## Sn3PbSi (space group R3m, #160)
LDA results
remark: doubtful: it includes the strain energy of another functional's geometry
formation energy: 0.19 eV/atom